{"formula": "Ca2Au7Al3", "sg": "P-6m2", "case": "(11-20) surface", "xc": "DFT-r2SCAN", "surface energy [J/m2]": 0.84}
{"formula": "(11-23)-oriented Ti5Si surface", "sg": "R32", "xc": "DFT-r2SCAN", "surface energy [J/m2]": 2.11}
{"formula": "(12-32)-oriented Zr2BeB3 surface", "sg": "R-3", "xc": "DFT-r2SCAN", "surface energy [J/m2]": 2.96}
{"formula": "(011)-oriented KYSiS4 surface", "sg": "P21", "xc": "DFT-r2SCAN", "surface energy [J/m2]": 0.28}
{"formula": "(103)-oriented AgInSnSe2S2 surface", "sg": "Imma", "xc": "r²SCAN+rVV10", "remark": "may be polar", "surface energy [J/m2]": 0.58}
{"formula": "(110)-oriented La3IrAu surface", "sg": "Cmcm", "case": "thickness t = 11.9 Å", "xc": "DFT-HSE06", "remark": "doubtful: it includes the strain energy of another functional's geometry", "surface energy [J/m2]": 0.90}
{"formula": "(211)-oriented A15 Cr3Ge surface", "case": "spin-paired calculation", "xc": "DFT-PBEsol", "surface energy [J/m2]": 2.87}
{"formula": "Pr2Mo4O15", "sg": "P-1", "case": "(101) surface", "xc": "DFT-r2SCAN", "surface energy [J/m2]": 0.41}
{"formula": "(100)-oriented HfSn2O6 surface", "sg": "Pmmm", "xc": "DFT-r2SCAN", "surface energy [J/m2]": 1.38}
{"formula": "(110)-oriented Cs2PtTe2 surface", "sg": "Immm", "xc": "r²SCAN+rVV10", "surface energy [J/m2]": 0.29}
{"formula": "Ba2MgAu", "sg": "R3m", "case": "(11-20) surface, 14.2 Å film", "xc": "SCAN+rVV10", "remark": "doubtful: it includes the strain energy of another functional's geometry", "surface energy [J/m2]": 0.53}
{"formula": "PtHg", "sg": "P4/mmm", "case": "(210) surface", "xc": "DFT-PBEsol", "surface energy [J/m2]": 1.09}
{"formula": "(001)-oriented FePS surface", "sg": "P21/c", "case": "outermost layer P, subsurface S", "xc": "DFT-r2SCAN", "surface energy [J/m2]": 1.17}
{"formula": "(11-26)-oriented Ti3Cr2Tc2 surface", "sg": "R-3m", "xc": "DFT-r2SCAN", "surface energy [J/m2]": 2.64}
{"formula": "(11-22)-oriented Hf5Sn3 surface", "sg": "P63/mcm", "xc": "r²SCAN+rVV10", "surface energy [J/m2]": 1.82}
{"formula": "(021)-oriented BaLaGa3O7 surface", "sg": "Cmm2", "xc": "DFT-r2SCAN", "remark": "may be polar", "surface energy [J/m2]": 1.15}